Calculated properties

[DFT-r2SCAN] Ti6CrFe14Si7 [R-3, no. 148]: unit cell volume (hexagonal axes) = 937.4 Å³, number of formula units Z = 3
[r2SCAN+rVV10] NH4InI3 [Pmm2]: unit cell volume (9 atoms) = 219.2 Å³
[DFT-PBEsol] TlAuTe [P2_13, no. 198]: unit cell volume (Z = 4) = 351.1 Å³
[r2SCAN+U] CrHfSbO6 [Pnc2]: unit cell volume = 404.6 Å³, number of formula units Z = 4
[DFT-r2SCAN] V5Mo [Cmmm]: unit cell volume = 164.4 Å³, number of formula units Z = 2
[DFT (LDA)] Hf8Zr4AlGa3 [Fmm2, no. 42]: unit cell volume = 1242 Å³, number of formula units Z = 4
[DFT-PBE] HfPd2Au [I4/mmm, no. 139]: unit cell volume (Z = 2) = 135.0 Å³
[DFT-HSE06] Mg6CoO7 [R-3, no. 148]: unit cell volume (hexagonal axes, Z = 3) = 391.4 Å³
[DFT-r2SCAN] Tl3HCl4 [Pmn2_1, no. 31]: unit cell volume = 526.9 Å³, number of atoms in the cell = 16, volume per atom = 32.93 Å³
[DFT-PBEsol] HgSnBi2 [Fm-3m, no. 225]: unit cell volume = 442.9 Å³, number of atoms in the cell = 16
[DFT-PBEsol] Mo3TiN4 [R-3m, no. 166]: unit cell volume (hexagonal axes, 24 atoms) = 232.9 Å³
[PET-OMat-S (machine-learned potential)] Pd2AuCuSn4 [P-3m1, no. 164]: unit cell volume (8 atoms) = 168.3 Å³
[DFT-HSE06] RbTaO3 [R-3, no. 148]: unit cell volume (hexagonal axes, 30 atoms) = 493.9 Å³, volume per atom = 16.46 Å³
[PBE0] Dy2S3 [Pnma]: unit cell volume (Z = 4) = 427.2 Å³
[r2SCAN+rVV10] NiWP2 [P6_3/mmc, no. 194]: unit cell volume (8 atoms) = 106.6 Å³
[DFT-PBE] LaLuSc2O6 [Pm, no. 6]: unit cell volume = 136.5 Å³, number of atoms in the cell = 10